Computed values

| Compound | Space group | Functional | Result |
|---|---|---|---|
| monoclinic Nb3TaN4 | Cm, #8 | SCAN | mean density of states in a window of roughly ±0.4 eV centred on EF 0.197 states/eV per atom |
| tetragonal InAgGeTe4 | I-4, #82 | r²SCAN and r²SCAN+rVV10 | max. EO coefficient rij 11.2 pm/V; largest EO figure of merit n³r 418 pm/V; max. EO figure of merit n³r/εr (εr parallel to the field) 30.9 pm/V |
| weberite-type TaSm3O7 | C2221, #20 | DFT (r2SCAN) | C11 172 GPa; C12 82.7 GPa; C13 104 GPa; C22 277 GPa; C23 117 GPa; C33 311 GPa |
| monoclinic VPdTe4 | Cm, #8 | r²SCAN+rVV10 | shear modulus of elasticity 16.1 GPa; modulus of elasticity in tension 42.0 GPa; Poisson ratio 0.31; calculated density 7.20 g/cm^3; hydrostatic bulk modulus 31.1 GPa; A^U 3.3 |
| trigonal Nb3Sr2KO9 | P-3m1, #164 | DFT (r2SCAN) | interband imaginary permittivity ε″ at 3 eV 0.02; interband imaginary permittivity ε″ at 5 eV 3.9 |
| tetragonal ZnPd5Mg2B2 | P4/mbm, #127 | DFT (r2SCAN) | Pd 4d orbital occupancy per atom 9.3; centroid of the occupied Pd 4d PDOS (EF = 0) -4.02 eV; Zn 3d orbital occupancy per atom 10; centroid of the occupied Zn 3d PDOS (EF = 0) -7.57 eV; B 2p orbital occupancy per atom 2.6; centroid of the occupied B 2p PDOS (EF = 0) -4.63 eV |
| orthorhombic NbSrO3 | Imma, #74 | PBEsol+DMFT | max. long-lived d moment (PM state) 0.154 μ_B; maximum equal-time d-shell moment 1.495 μ_B; quasiparticle mass enhancement factor m*/mb 1.218 |
| Ni(OH)2 | P-3m1 | r²SCAN+U+rVV10 | bulk modulus divided by modulus of rigidity 1.57; vl 5.75 km s⁻¹; S-wave velocity VS 3.37 km s⁻¹; average sound speed v_avg 3.74 km s⁻¹; Debye temperature TD 567 K; glass limit of κ_lat 1.8 W/mK |